Computed values

Task: estimate the DFT-r2SCAN result for Cr2Mn3Al [No. 123].
Answer: volume of the conventional unit cell (6 atoms) 67.14 Å³

Q: What does DFT-PBEsol give for Ge2SnTe3S [No. 8]?
A: The conventional cell volume (Z = 2) is 386.0 Å³.